Simulation summary

We ran r2SCAN+rVV10 on C22H20N6O10Zn in P-1 and found that its effective mass of electrons at an angle of 12° to [1−10] is 1.2 mₑ and its effective mass of electrons at an angle of 4° to [110] is 2.7 mₑ.
We ran r²SCAN on Ca5AgO6 in C2/m and found that its electron effective mass along [010] is 49 mₑ.
We ran r2SCAN+rVV10 on La2MnSnSe5 in Cmc21 and found that its effective electron mass in the a direction is 0.58 mₑ, its electron effective mass along c is 0.65 mₑ and its electron effective mass along [010] is 3.0 mₑ.
We ran r2SCAN+rVV10 on FrRbAg2Te2 in P-3m1 and found that its effective mass of conduction electrons within the a–b plane is 0.088 mₑ and its electron effective mass along c is 0.35 mₑ.
We ran r2SCAN+U+rVV10 on ZnFeI4 in I-4 and found that its effective mass of conduction electrons within the a–b plane is 24 mₑ and its electron effective mass along c is 23 mₑ.
When C16H12N2O2 in P-1 is calculated with r2SCAN+rVV10, the effective mass of electrons at an angle of 14° to [01−1] is 1.3 mₑ, the CB effective mass me* at 8° from the a* direction is 3.1 mₑ and the effective mass of electrons at an angle of 8° to [011] is 7.0 mₑ.
When NiAs-type MgTe is calculated with r2SCAN+rVV10, the effective mass of conduction electrons within the a–b plane is 0.34 mₑ and the electron effective mass along c is 0.24 mₑ.
When Li2Fe(PO4)2 in P-1 is calculated with r2SCAN+U, the effective mass of electrons at an angle of 27° to [1−11] is 4.3 mₑ.